Computed values

DFT (r2SCAN) predicts that TiNbGaAl [Pmmm, #47] has an incompressibility of 142 GPa.
DFT (r2SCAN) gives SnGe3 [P-4m2] an incompressibility of 61 GPa.
DFT (r2SCAN) predicts that Cu3Si [C2/m] has an incompressibility of 161 GPa.
r2SCAN+rVV10 predicts that Y3H2 [P-3m1] has an incompressibility of 52 GPa.
DFT (r2SCAN) gives Mg2IrTcO6 [P21/c, #14] an incompressibility of 205 GPa.
r2SCAN+rVV10 gives CuAu2F8 [P-1, #2] an incompressibility of 41 GPa.
DFT-LDA predicts that KTlBiH [P3m1] has an incompressibility of 22 GPa.
DFT (r2SCAN) predicts that Zn2GeSe4 [I-4, #82] has an incompressibility of 45 GPa.
DFT (r2SCAN) gives half-Heusler VCoGe an incompressibility of 194 GPa.
DFT (PBEsol) gives CsLiMnTe2 [I-4m2, #119] (remark: not the ground state) an incompressibility of 21 GPa.
DFT (r2SCAN) predicts that Li3Zn2Sn4 [P63/mmc, #194] has an incompressibility of 46 GPa.
DFT (r2SCAN) gives Nb5AlP2 [I4/mcm, #140] an incompressibility of 191 GPa.
SevenNet-l3i5 (machine-learned potential) gives Ti3Ir2PdAl3 [P-62m, #189] an incompressibility of 163 GPa.
DFT (r2SCAN) predicts that Zr2CuSb3 [P-4m2, #115] has an incompressibility of 98 GPa.
r2SCAN+rVV10 predicts that Y3Ag4AlS8 [C2/m, #12] has an incompressibility of 59 GPa.
DFT (r2SCAN) predicts that CaAs2P [P-1, #2] has an incompressibility of 48 GPa.